Calculated properties

compound, space group, case, theory, remark, result
chalcopyrite BeGeAs₂, -, "Be_{Ge}, defect formation energy minimized over growth conditions", r2SCAN with HSE06 band edges, further charges may be stable, midgap formation energy 0.15 eV
rhombohedral Hf₅Ga₂N₃, #166, "v_{Hf} (q = 0) (site 3 of 3), 40-atom supercell, referenced to the pure elements", BEEF-vdW, doubtful: it includes the strain energy of another functional's geometry, E_form 2.4 eV
tetragonal FeGa, #123, -, r²SCAN, -, site magnetic moment (max.) 2.61 μ_B; net magnetization 0.00 T; magnitude of the spin polarization at the Fermi level 0.00 %; energy advantage of parallel spin alignment over the best alternative arrangement -134.2 meV per magnetic atom
monoclinic Cu₂MnSnO₄, #10, -, r2SCAN+U, -, cell volume per atom 13 Å3/atom
orthorhombic La₃Al₂, #71, -, r²SCAN, -, bare plasma frequency ω_pl 2.92 eV; RMS Fermi velocity 3.96 ×10⁵ m/s; resistivity–mean free path product (ρλ) 23.7 ×10⁻¹⁶ Ω m²; lowest plasma frequency ω_p 2.54 eV; maximum Drude plasma frequency 3.19 eV; ρλ along the most favorable axis 20.3 ×10⁻¹⁶ Ω m²
trigonal FeGaTeO₆, #163, -, HSE, -, site magnetic moment (max.) 4.14 μ_B; net magnetization 0.00 T; energy advantage of parallel spin alignment over the best alternative arrangement -17 meV per magnetic atom
LiAuAl, P63/mmc, -, r²SCAN, -, electronic DOS at the Fermi energy 0.27 per eV per atom
triclinic SrFeIrO₅, #2, -, r2SCAN+U, -, shear modulus G 44.4 GPa; Young's modulus E 115 GPa; Poisson's ratio (μ) 0.29; crystallographic density D_x 6.59 g cm⁻³; bulk modulus −V(∂P/∂V) 74.1 GPa; A^U 3.3
hexagonal LuTlSSe, #187, -, LDA, -, calculated bandgap energy 0.6 eV
PtCu6Au5, Immm, -, r²SCAN, -, formation energy from the elements -0.1 eV per atom
tetragonal V₃B₂, #127, for T = 300 K, r²SCAN, -, frequency below which phonons contribute 50% of κ_L 165 cm^-1; frequency below which phonons contribute 90% of κ_L 256 cm^-1
BiSb3Se6, Pmn21, -, r2SCAN+D3(BJ), -, highest zone-center phonon frequency of the computed cell 224.9 cm^-1; enthalpy of mixing ΔH_mix from the Pnma end members Sb₂Se₃ and Bi₂Se₃ 2.922 meV per atom
monoclinic Li₂SrPuCl₈, #10, -, r2SCAN+rVV10, -, Pu atomic magnetic moment μ(Pu) 3.87 μ_B
triclinic Rb₂Se₃O₇, #2, -, r2SCAN shifted to the HSE06 gap, -, long-wavelength index of refraction 1.74; high-frequency dielectric constant 3.03; real part of the complex refractive index at 589 nm 1.77; double refraction at long wavelengths 0.120; birefringence Δn at 589 nm 0.132; Abbe's number 32
monoclinic Ag(C₄H₄N₂)(NO₂), #15, -, r2SCAN+rVV10 and r2SCAN, -, position of the strongest infrared absorption band 1257 cm^-1; IR intensity of the most intense mode 866 km/mol; total integrated IR intensity 1840 km/mol; highest polar LO phonon frequency 3191 cm^-1
orthorhombic Fe₂WO₆, #58, -, r2SCAN+U, -, calculated E_g (direct) 2.33 eV; calculated band gap with SOC 2.31 eV
tetragonal SrZnAl₃, #119, -, r²SCAN, -, unscreened plasma energy of the conduction electrons 4.59 eV; minimum unscreened plasma energy over polarizations 2.98 eV; ħω of the lowest plasmon 12.56 eV; total solar absorptance of an opaque surface 41 %; T_lum (film thickness 10 nm) 17 %; energy width ΔE of the hyperbolic window 0.00 eV
orthorhombic Sc₅Mo₂C₇, #65, -, r²SCAN, -, bulk modulus 175 GPa
tetragonal Pd₂AgCu₃, #123, -, HISS, -, mean density of states in a window of roughly ±0.2 eV centred on E_F 0.150 states/eV per atom
orthorhombic TaNbVMo, #44, -, r²SCAN, -, bulk modulus 191 GPa
Ga4N2PAs, Pm, "neutral P vacancy, 32-atom cell", PBEsol+D3(BJ), -, mean density of states in a window of roughly ±0.4 eV centred on E_F 0.108 states/eV per atom
ZnO, F-43m, electrons, HSE06 + SOC, -, maximum PF/τ at 300 K 2.0 ×10¹⁰ W/(m K² s); maximum PF/τ at 600 K 5.6 ×10¹⁰ W/(m K² s); maximum PF/τ at 900 K 10 ×10¹⁰ W/(m K² s)
CsCl-type NdZn(110) contact to monoclinic AlGa₃N₄(010) [wurtzite (11-20)], -, -, r2SCAN+rVV10 with HSE06 band edges, this method failed a lab check: a barrier's change between two metals on one substrate; 4f levels left out, n-type barrier height 1.29 eV; p-type barrier height 2.44 eV
monoclinic LiCo(SeO₄)₂, #12, -, r2SCAN+U, -, electric field gradient V_zz at Li -0.163 ×10²¹ V/m²; η_Q(Li) 0.01; magnitude of C_Q(Li) 0.158 MHz; highest Li NQR frequency 0.079 MHz; electric field gradient V_zz at Co -19.1 ×10²¹ V/m²; η_Q(Co) 0.35
orthorhombic MgAgCd₂, #59, -, r²SCAN, -, ε′(633 nm) -23; Im(ε) at 633 nm 35
trigonal CaMgPt₂Ga₂, #164, -, r²SCAN, -, electronic DOS at the Fermi energy 0.41 per eV per atom
monoclinic Ni₃Sn₄(001) contact to orthorhombic SrHfO₃(010), -, -, r2SCAN+rVV10 with HSE06 band edges, this method failed a lab check: a barrier's change between two metals on one substrate, n-type barrier height 1.94 eV; p-type barrier height 3.80 eV
rhombohedral Sc₃MnRh₄, #166, -, r²SCAN, -, electric field gradient V_zz at Mn -0.26 ×10²¹ V/m²; η_Q(Mn) 0.00; magnitude of C_Q(Mn) 2.10 MHz; highest Mn NQR frequency 0.629 MHz
tetragonal LaYCu₂O₂Te₂, #99, "v_{Y} (q = 0), yttrium-rich environment", r²SCAN, -, unrelaxed defect formation energy 8.73 eV
Y₃Au₂ contact on ZnTe(110), -, -, r²SCAN, -, interfacial energy σ -0.74 J/m2
cubic Cu₆CrO₈, #225, temperature: 300, r2SCAN+U, -, "Γ_4ph/Γ_total of heat-carrying phonons at 300 K (r2SCAN+U, BTE) 4.0 %; MFP above which phonons contribute half of κ_L at 300 K from the Boltzmann transport equation with r²SCAN+U 74.5 nm"
monoclinic Ba₃Au₄Zn₇, #12, -, r²SCAN, -, C11 61.3 GPa; C12 33.4 GPa; C13 32.7 GPa; C22 90.1 GPa; C23 50.0 GPa; C33 68.6 GPa